We ran r2SCAN shifted to the HSE06 gap on Ge₃Si (space group #115) and found that its theoretical absorption onset energy minus bandgap is 0.76 eV, its direct optical absorption onset E_onset at 10 μm⁻¹ is 2.31 eV, its coefficient of direct absorption for 589 nm light is 4.0 per μm and its photovoltaic efficiency limit of a 0.5 μm film from direct optical transitions is 16.9 %.
We ran r2SCAN shifted to the HSE06 gap on ScAgBaS₃ (space group #63) and found that its theoretical absorption onset energy minus bandgap is 0.25 eV, its direct optical absorption onset E_onset at 10 μm⁻¹ is 3.31 eV, its coefficient of direct absorption for 589 nm light is 0.00 per μm and its photovoltaic efficiency limit of a 0.5 μm film from direct optical transitions is 10.8 %.
When InMn₂CuSe₄ (space group #121) is calculated with r2SCAN+rVV10 shifted to the HSE06 gap, the theoretical absorption onset energy minus bandgap is 0.02 eV, the direct optical absorption onset E_onset at 10 μm⁻¹ is 2.65 eV, the coefficient of direct absorption for 589 nm light is 3.4 per μm and the photovoltaic efficiency limit of a 0.5 μm film from direct optical transitions is 23.0 %.
We ran r2SCAN shifted to the HSE06 gap on Np₂CoNaO₈ (space group #65) and found that its theoretical absorption onset energy minus bandgap is 0.22 eV, its direct optical absorption onset E_onset at 10 μm⁻¹ is 3.29 eV, its coefficient of direct absorption for 589 nm light is 0.00 per μm and its photovoltaic efficiency limit of a 0.5 μm film from direct optical transitions is 8.8 %.
We ran r2SCAN+rVV10 shifted to the HSE06 gap on Rb3CuMg2Br9 (space group C2/m) and found that its theoretical absorption onset energy minus bandgap is 0.31 eV, its direct optical absorption onset E_onset at 10 μm⁻¹ is 1.97 eV, its coefficient of direct absorption for 589 nm light is 14 per μm and its photovoltaic efficiency limit of a 0.5 μm film from direct optical transitions is 26.1 %.
When HfGeS₃ (space group #62) is calculated with r2SCAN+rVV10 shifted to the HSE06 gap, the theoretical absorption onset energy minus bandgap is 0.23 eV, the direct optical absorption onset E_onset at 10 μm⁻¹ is 2.82 eV, the coefficient of direct absorption for 589 nm light is 0.71 per μm and the photovoltaic efficiency limit of a 0.5 μm film from direct optical transitions is 18.5 %.
We ran r2SCAN+U shifted to the HSE06 gap on VBaO₃ (space group #20) and found that its theoretical absorption onset energy minus bandgap is 0.28 eV, its direct optical absorption onset E_onset at 10 μm⁻¹ is 2.60 eV, its coefficient of direct absorption for 589 nm light is 0.00 per μm and its photovoltaic efficiency limit of a 0.5 μm film from direct optical transitions is 13.0 %.
We ran r2SCAN+U shifted to the HSE06 gap on MnNi₄Li₅O₁₀ (space group #2) and found that its theoretical absorption onset energy minus bandgap is 0.40 eV, its direct optical absorption onset E_onset at 10 μm⁻¹ is 2.31 eV, its coefficient of direct absorption for 589 nm light is 0.50 per μm and its photovoltaic efficiency limit of a 0.5 μm film from direct optical transitions is 15.8 %.
We ran r2SCAN+U shifted to the HSE06 gap on MoGdO₄ (space group #141) and found that its theoretical absorption onset energy minus bandgap is 1.41 eV, its direct optical absorption onset E_onset at 10 μm⁻¹ is 3.02 eV, its coefficient of direct absorption for 589 nm light is 0.061 per μm and its photovoltaic efficiency limit of a 0.5 μm film from direct optical transitions is 5.2 %.
We ran r2SCAN shifted to the HSE06 gap on PuCd₂AgO₆ (space group #146) and found that its theoretical absorption onset energy minus bandgap is 0.26 eV, its direct optical absorption onset E_onset at 10 μm⁻¹ is 2.05 eV, its coefficient of direct absorption for 589 nm light is 19 per μm and its photovoltaic efficiency limit of a 0.5 μm film from direct optical transitions is 20.3 %.
We ran r2SCAN+rVV10 shifted to the HSE06 gap on Nd₃N₂SeBr (space group #62) (remark: 4f levels left out) and found that its theoretical absorption onset energy minus bandgap is 0.01 eV, its direct optical absorption onset E_onset at 10 μm⁻¹ is 3.17 eV, its coefficient of direct absorption for 589 nm light is 1.4 per μm and its photovoltaic efficiency limit of a 0.5 μm film from direct optical transitions is 23.4 %.
When AlNiAtO₆ (space group #102) is calculated with r2SCAN+U shifted to the HSE06 gap, the theoretical absorption onset energy minus bandgap is 0.33 eV, the direct optical absorption onset E_onset at 10 μm⁻¹ is 1.92 eV, the coefficient of direct absorption for 589 nm light is 21 per μm and the photovoltaic efficiency limit of a 0.5 μm film from direct optical transitions is 22.7 %.
We ran r2SCAN+rVV10 shifted to the HSE06 gap on Pu₂CeCs₃Te₆ (space group #12) and found that its theoretical absorption onset energy minus bandgap is 0.72 eV, its direct optical absorption onset E_onset at 10 μm⁻¹ is 3.13 eV, its coefficient of direct absorption for 589 nm light is 0.13 per μm and its photovoltaic efficiency limit of a 0.5 μm film from direct optical transitions is 12.5 %.
We ran r2SCAN+rVV10 shifted to the HSE06 gap on Cd4TeSe3 (space group Pmm2) and found that its theoretical absorption onset energy minus bandgap is 0.16 eV, its direct optical absorption onset E_onset at 10 μm⁻¹ is 2.93 eV, its coefficient of direct absorption for 589 nm light is 5.4 per μm and its photovoltaic efficiency limit of a 0.5 μm film from direct optical transitions is 29.2 %.
When ZrN2I4 (space group P-1) is calculated with r2SCAN+rVV10 shifted to the HSE06 gap, the theoretical absorption onset energy minus bandgap is 0.04 eV, the direct optical absorption onset E_onset at 10 μm⁻¹ is 2.76 eV, the coefficient of direct absorption for 589 nm light is 1.2 per μm and the photovoltaic efficiency limit of a 0.5 μm film from direct optical transitions is 24.5 %.
We ran r2SCAN+U+rVV10 shifted to the HSE06 gap on MnNiCsCl₆ (space group #5) and found that its theoretical absorption onset energy minus bandgap is 0.03 eV, its coefficient of direct absorption for 589 nm light is 0.00 per μm and its photovoltaic efficiency limit of a 0.5 μm film from direct optical transitions is 17.2 %.
When AlGa₂AsSe₃ (space group #8) is calculated with r2SCAN+rVV10 shifted to the HSE06 gap, the theoretical absorption onset energy minus bandgap is 0.93 eV, the direct optical absorption onset E_onset at 10 μm⁻¹ is 3.15 eV, the coefficient of direct absorption for 589 nm light is 0.86 per μm and the photovoltaic efficiency limit of a 0.5 μm film from direct optical transitions is 17.5 %.
We ran r2SCAN+rVV10 shifted to the HSE06 gap on NbBr₄ (space group #12) and found that its theoretical absorption onset energy minus bandgap is 0.56 eV, its direct optical absorption onset E_onset at 10 μm⁻¹ is 2.76 eV, its coefficient of direct absorption for 589 nm light is 0.54 per μm and its photovoltaic efficiency limit of a 0.5 μm film from direct optical transitions is 15.2 %.
We ran r2SCAN shifted to the HSE06 gap+SOC on CeCs₂I₂Br₄ (space group #139) and found that its theoretical absorption onset energy minus bandgap is 0.37 eV, its direct optical absorption onset E_onset at 10 μm⁻¹ is 2.70 eV, its coefficient of direct absorption for 589 nm light is 0.41 per μm and its photovoltaic efficiency limit of a 0.5 μm film from direct optical transitions is 15.8 %.
We ran r2SCAN shifted to the HSE06 gap+SOC on BiBaTe₂F (space group #129) and found that its theoretical absorption onset energy minus bandgap is 0.23 eV, its coefficient of direct absorption for 589 nm light is 46 per μm and its photovoltaic efficiency limit of a 0.5 μm film from direct optical transitions is 6.6 %.
We ran r2SCAN shifted to the HSE06 gap+SOC on KAtO₃ (space group #160) and found that its theoretical absorption onset energy minus bandgap is 0.00 eV, its direct optical absorption onset E_onset at 10 μm⁻¹ is 2.26 eV, its coefficient of direct absorption for 589 nm light is 6.8 per μm and its photovoltaic efficiency limit of a 0.5 μm film from direct optical transitions is 31.2 %.
When Ru₂Gd₅O₁₂ (space group #12) is calculated with r2SCAN shifted to the HSE06 gap, the theoretical absorption onset energy minus bandgap is 0.12 eV, the direct optical absorption onset E_onset at 10 μm⁻¹ is 2.29 eV, the coefficient of direct absorption for 589 nm light is 0.00 per μm and the photovoltaic efficiency limit of a 0.5 μm film from direct optical transitions is 17.2 %.
When PuZnCsTe₃ (space group #63) is calculated with r2SCAN+rVV10 shifted to the HSE06 gap, the theoretical absorption onset energy minus bandgap is 0.38 eV, the direct optical absorption onset E_onset at 10 μm⁻¹ is 2.23 eV, the coefficient of direct absorption for 589 nm light is 1.8 per μm and the photovoltaic efficiency limit of a 0.5 μm film from direct optical transitions is 17.9 %.
When Cr₂SeS₃ (space group #156) is calculated with r2SCAN+rVV10 shifted to the HSE06 gap, the theoretical absorption onset energy minus bandgap is 0.10 eV, the direct optical absorption onset E_onset at 10 μm⁻¹ is 1.01 eV, the coefficient of direct absorption for 589 nm light is 20 per μm and the photovoltaic efficiency limit of a 0.5 μm film from direct optical transitions is 19.1 %.
We ran r2SCAN shifted to the HSE06 gap on BiLaLiH (space group #129) and found that its theoretical absorption onset energy minus bandgap is 0.57 eV, its direct optical absorption onset E_onset at 10 μm⁻¹ is 1.28 eV, its coefficient of direct absorption for 589 nm light is 43 per μm and its photovoltaic efficiency limit of a 0.5 μm film from direct optical transitions is 9.6 %.
When GaTl₂KI₄ (space group #10) is calculated with r2SCAN+rVV10 shifted to the HSE06 gap, the theoretical absorption onset energy minus bandgap is 0.20 eV, the direct optical absorption onset E_onset at 10 μm⁻¹ is 3.39 eV, the coefficient of direct absorption for 589 nm light is 0.00 per μm and the photovoltaic efficiency limit of a 0.5 μm film from direct optical transitions is 8.4 %.
When CdTl₂GeBr₆ (space group #146) is calculated with r2SCAN+rVV10 shifted to the HSE06 gap, the theoretical absorption onset energy minus bandgap is 0.62 eV, the direct optical absorption onset E_onset at 10 μm⁻¹ is 3.04 eV, the coefficient of direct absorption for 589 nm light is 0.00 per μm and the photovoltaic efficiency limit of a 0.5 μm film from direct optical transitions is 3.5 %.
When FeZnAs₂O₇ (space group #14) is calculated with r2SCAN+U shifted to the HSE06 gap, the theoretical absorption onset energy minus bandgap is 1.84 eV, the direct optical absorption onset E_onset at 10 μm⁻¹ is 5.12 eV, the coefficient of direct absorption for 589 nm light is 0.00 per μm and the photovoltaic efficiency limit of a 0.5 μm film from direct optical transitions is 1.0 %.
We ran r2SCAN+rVV10 shifted to the HSE06 gap on BeCsAs (space group #12) and found that its theoretical absorption onset energy minus bandgap is 0.48 eV, its direct optical absorption onset E_onset at 10 μm⁻¹ is 2.78 eV, its coefficient of direct absorption for 589 nm light is 0.00 per μm and its photovoltaic efficiency limit of a 0.5 μm film from direct optical transitions is 9.3 %.
When Pu₃BiRb₄O₁₂ (space group #139) is calculated with r2SCAN shifted to the HSE06 gap, the theoretical absorption onset energy minus bandgap is 0.08 eV, the direct optical absorption onset E_onset at 10 μm⁻¹ is 2.52 eV, the coefficient of direct absorption for 589 nm light is 3.4 per μm and the photovoltaic efficiency limit of a 0.5 μm film from direct optical transitions is 20.6 %.
We ran r2SCAN+U shifted to the HSE06 gap on Ba2InWO6 (space group I4/mmm) and found that its theoretical absorption onset energy minus bandgap is 1.41 eV, its direct optical absorption onset E_onset at 10 μm⁻¹ is 3.00 eV, its coefficient of direct absorption for 589 nm light is 0.054 per μm and its photovoltaic efficiency limit of a 0.5 μm film from direct optical transitions is 3.9 %.
We ran r2SCAN shifted to the HSE06 gap on TlEu(CO3)2 (space group C2/c) and found that its theoretical absorption onset energy minus bandgap is 0.08 eV, its direct optical absorption onset E_onset at 10 μm⁻¹ is 2.27 eV, its coefficient of direct absorption for 589 nm light is 0.00 per μm and its photovoltaic efficiency limit of a 0.5 μm film from direct optical transitions is 17.0 %.